DFT results

Fr2IBr5 (No. 166) was studied in r2SCAN+rVV10, where its net magnetic moment equals 0.00 μB/formula unit. Fe13Ga3 (Pm-3m) was studied in r²SCAN, where its net magnetic moment equals 33.32 μB/formula unit. Within r2SCAN+rVV10, BaCuSn2 (No. 63) is found to have a net magnetic moment of 0.00 μB/formula unit. Within r²SCAN, Li2AuSn2 (I41/amd) is found to have a net magnetic moment of 0.00 μB/formula unit. Within HSE06+D3, GaAlO3 (R-3) is found to have a net magnetic moment of 0.00 μB/formula unit. Within r2SCAN+U, BaVO3 (No. 194) is found to have a net magnetic moment of 0.00 μB/formula unit. Co10Ni3Pt3 (No. 44) was studied in r²SCAN (remark: another spin order may be lower), where its net magnetic moment equals 22.31 μB/formula unit. Within PBE, HfVNiSi4 (No. 63) is found to have a net magnetic moment of 0.5 μB/formula unit. Na3YH2O2 (No. 166) was studied in r²SCAN, where its net magnetic moment equals 0.00 μB/formula unit. Within r2SCAN+rVV10, Sn2P2Se6 (No. 7) is found to have a net magnetic moment of 0.00 μB/formula unit. Within WC, Ni2Co3Ge (P-3m1) (remark: another spin order may be lower) is found to have a net magnetic moment of 4.05 μB/formula unit. Within r²SCAN, KW(PO4)2 (No. 12) is found to have a net magnetic moment of 1.00 μB/formula unit. Within PBE, Sc8Zr2Al3Si7 (Amm2) is found to have a net magnetic moment of 0.00 μB/formula unit. U2Al3C4 (P63/mmc) was studied in PBE, where its net magnetic moment equals 0.00 μB/formula unit. Within PBEsol, Ba2Cu2MnO2Se2 (I4/mmm) (remark: other calculations of this phase find no net moment) is found to have a net magnetic moment of 4.23 μB/formula unit. Within PBE+U, LiCr2F7 (No. 15) (remark: another spin order may be lower) is found to have a net magnetic moment of 6.0 μB/formula unit. Within r²SCAN, Cs2SmSc2SbO8 (P-1) (remark: 4f moments left out) is found to have a net magnetic moment of 0.00 μB/formula unit. Zr8O3N2 (C2/m) was studied in r²SCAN, where its net magnetic moment equals 0.00 μB/formula unit. NpH3F9 (No. 9) was studied in r2SCAN+rVV10, where its net magnetic moment equals 1.00 μB/formula unit. Within r2SCAN+rVV10, Rb2ScPuTe4 (No. 10) is found to have a net magnetic moment of 0.00 μB/formula unit. Pt2Cu2Mn (No. 166) was studied in PBEsol (remark: not the ground state), where its net magnetic moment equals 3.58 μB/formula unit. GdScTl (P63/mmc) was studied in r²SCAN, where its net magnetic moment equals 8.04 μB/formula unit. Within r2SCAN+U, Fe4Ti2O9 (P1) is found to have a net magnetic moment of 5.00 μB/formula unit. MgCoIn2 (No. 136) was studied in PBEsol, where its net magnetic moment equals 0.00 μB/formula unit.